DFT results

Calculations on potassium hexaiodotellurate(IV) [P2₁/c] with r2SCAN+rVV10 yield an energy required to release solid I of 0.24 eV/atom and a weight loss as iodine in the first decomposition step of 52.5 %.